Task: estimate the DFT-HSE06 result for Cu₃NaO₂ (space group P-3m1, no. 164) (remark: doubtful: two programs disagree under PBEsol).
Answer: unit-cell edge length c 4.230 Å